Computed values

Crystal  Space group  System  Theory  Remark  Result
C20H14MnO10  P-1  -  PBEsol+DMFT  -  maximum PM-phase persistent d-shell moment 4.842 Bohr magnetons; maximum instantaneous local moment of a d shell 4.857 Bohr magnetons
Fe5 Te4  #87  -  PBEsol+DMFT  -  maximum PM-phase persistent d-shell moment 1.638 Bohr magnetons; maximum instantaneous local moment of a d shell 2.273 Bohr magnetons; quasiparticle mass renormalisation 3.694
SrNiPdSi  P-6m2  -  PBEsol+DMFT  -  maximum PM-phase persistent d-shell moment 0.063 Bohr magnetons; maximum instantaneous local moment of a d shell 0.939 Bohr magnetons; quasiparticle mass renormalisation 1.135
Ge2 Ni2 Pd1 Pt1  #99  -  PBEsol+DMFT  -  maximum PM-phase persistent d-shell moment 0.022 Bohr magnetons; maximum instantaneous local moment of a d shell 0.965 Bohr magnetons; quasiparticle mass renormalisation 1.120
FePt  C2/m  -  PBEsol+DMFT  -  maximum PM-phase persistent d-shell moment 2.507 Bohr magnetons; maximum instantaneous local moment of a d shell 2.774 Bohr magnetons
Ba2 Cu1 O3  #71  -  PBEsol+DMFT  -  maximum PM-phase persistent d-shell moment 0.050 Bohr magnetons; maximum instantaneous local moment of a d shell 0.689 Bohr magnetons; quasiparticle mass renormalisation 1.198
Fe1 Ir4 Ni4  #139  -  PBEsol+DMFT  -  maximum PM-phase persistent d-shell moment 2.045 Bohr magnetons; maximum instantaneous local moment of a d shell 2.445 Bohr magnetons
Co4 Ge6 Hf1  #121  -  PBEsol+DMFT  -  maximum PM-phase persistent d-shell moment 0.090 Bohr magnetons; maximum instantaneous local moment of a d shell 1.344 Bohr magnetons; quasiparticle mass renormalisation 1.192
2H-NbS₂  -  +3% strain applied along the [112̄0] axis  PBEsol+DMFT  -  maximum PM-phase persistent d-shell moment 0.253 Bohr magnetons; maximum instantaneous local moment of a d shell 1.691 Bohr magnetons; quasiparticle mass renormalisation 1.178
Nb1 S6 Ti1 V1  #146  in the VHfNbS₆ lattice  PBEsol+DMFT  -  maximum PM-phase persistent d-shell moment 1.333 Bohr magnetons; maximum instantaneous local moment of a d shell 2.089 Bohr magnetons; quasiparticle mass renormalisation 2.115
Cl6 Ga1 Pd1  #2  -  PBEsol+DMFT  -  maximum PM-phase persistent d-shell moment 0.623 Bohr magnetons; maximum instantaneous local moment of a d shell 1.129 Bohr magnetons
Al1 O3 Ti1  #62  +1.5% strain applied along the [010] axis  PBEsol+DMFT  -  maximum PM-phase persistent d-shell moment 0.971 Bohr magnetons; maximum instantaneous local moment of a d shell 1.319 Bohr magnetons
Co2 Cs1 P2  #139  +0.8% strain applied along the [001] axis  PBEsol+DMFT  -  maximum PM-phase persistent d-shell moment 0.097 Bohr magnetons; maximum instantaneous local moment of a d shell 1.397 Bohr magnetons; quasiparticle mass renormalisation 1.233
full-Heusler MnCo₂Ge  -  +2% (111) biaxial strain, out-of-plane dimension fixed  PBEsol+DMFT  -  maximum PM-phase persistent d-shell moment 3.450 Bohr magnetons; maximum instantaneous local moment of a d shell 3.621 Bohr magnetons
Mo1 Se2 Te4 Ti2  #156  -  PBEsol+DMFT  -  maximum PM-phase persistent d-shell moment 0.105 Bohr magnetons; maximum instantaneous local moment of a d shell 1.810 Bohr magnetons; quasiparticle mass renormalisation 1.138
Fe2Ni  Cmmm  -  PBEsol+DMFT  -  maximum PM-phase persistent d-shell moment 1.723 Bohr magnetons; maximum instantaneous local moment of a d shell 2.337 Bohr magnetons
Cl6 K1 Mn1 Sb1  #149  neutral hydrogen interstitial defect (Hᵢ), calculated in a cell of 27 atoms  PBEsol+DMFT  -  maximum PM-phase persistent d-shell moment 4.865 Bohr magnetons; maximum instantaneous local moment of a d shell 4.878 Bohr magnetons
Fe1 La1 Si2(100) slab  #63  4.1 Å thick film  PBEsol+DMFT  -  maximum PM-phase persistent d-shell moment 0.469 Bohr magnetons; maximum instantaneous local moment of a d shell 1.744 Bohr magnetons; quasiparticle mass renormalisation 1.353
PdNiAs  P-62m  -  PBEsol+DMFT  -  maximum PM-phase persistent d-shell moment 0.068 Bohr magnetons; maximum instantaneous local moment of a d shell 0.991 Bohr magnetons; quasiparticle mass renormalisation 1.218
Ni3 Sb1  #194  under 20 GPa pressure  PBEsol+DMFT  -  maximum PM-phase persistent d-shell moment 0.062 Bohr magnetons; maximum instantaneous local moment of a d shell 0.956 Bohr magnetons; quasiparticle mass renormalisation 1.379
Ag1 Mn2 Sn1 Te4  #121  -  PBEsol+DMFT  -  maximum PM-phase persistent d-shell moment 4.228 Bohr magnetons; maximum instantaneous local moment of a d shell 4.285 Bohr magnetons
C1 Ga1 Ti1 Zr1  #6  (1,1) superlattice  PBEsol+DMFT  -  maximum PM-phase persistent d-shell moment 0.075 Bohr magnetons; maximum instantaneous local moment of a d shell 1.546 Bohr magnetons; quasiparticle mass renormalisation 1.052
Ag2 Ni1 Pd9  #123  -  PBEsol+DMFT  -  maximum PM-phase persistent d-shell moment 0.861 Bohr magnetons; maximum instantaneous local moment of a d shell 1.052 Bohr magnetons
N3 Nb1 Ta2  #38  -  PBEsol+DMFT  -  maximum PM-phase persistent d-shell moment 0.000 Bohr magnetons; maximum instantaneous local moment of a d shell 1.569 Bohr magnetons; quasiparticle mass renormalisation 1.029
Al1 Na2 Ni1 O4  #10  under 6 GPa pressure  PBEsol+DMFT  not the ground state  maximum PM-phase persistent d-shell moment 0.962 Bohr magnetons; maximum instantaneous local moment of a d shell 1.366 Bohr magnetons
Cu3Au-type Pt₃Ni  -  +4.5% [110]/[001] shear strain  PBEsol+DMFT  -  maximum PM-phase persistent d-shell moment 0.483 Bohr magnetons; maximum instantaneous local moment of a d shell 1.077 Bohr magnetons; quasiparticle mass renormalisation 1.728
infinite-layer LaNiO₂  -  -  PBEsol+DMFT  -  maximum PM-phase persistent d-shell moment 0.801 Bohr magnetons; maximum instantaneous local moment of a d shell 1.082 Bohr magnetons
Co2 Fe2 Ga1  #166  -  PBEsol+DMFT  -  maximum PM-phase persistent d-shell moment 2.133 Bohr magnetons; maximum instantaneous local moment of a d shell 2.502 Bohr magnetons
L12 TiPt₃  -  -2% strain applied along the [110] axis  PBEsol+DMFT  -  maximum PM-phase persistent d-shell moment 0.081 Bohr magnetons; maximum instantaneous local moment of a d shell 1.555 Bohr magnetons; quasiparticle mass renormalisation 1.077
Fe1 Mn3 Si4  #146  iron-site ruthenium (Ru_Fe), 1 of 4 replaced  PBEsol+DMFT  -  maximum PM-phase persistent d-shell moment 0.665 Bohr magnetons; maximum instantaneous local moment of a d shell 1.953 Bohr magnetons
Ta2 V1 W1  #123  -  PBEsol+DMFT  -  maximum PM-phase persistent d-shell moment 0.519 Bohr magnetons; maximum instantaneous local moment of a d shell 1.931 Bohr magnetons; quasiparticle mass renormalisation 1.228
Ag1 O4 Ru1  #82  -  PBEsol+DMFT  -  maximum PM-phase persistent d-shell moment 0.486 Bohr magnetons; maximum instantaneous local moment of a d shell 1.687 Bohr magnetons; quasiparticle mass renormalisation 1.376